First-principles data

When monoclinic lithium metaplumbate (Li2PbO3) (space group C2/c) is calculated with r2SCAN meta-GGA, the net moment per formula unit is 0.00 μB.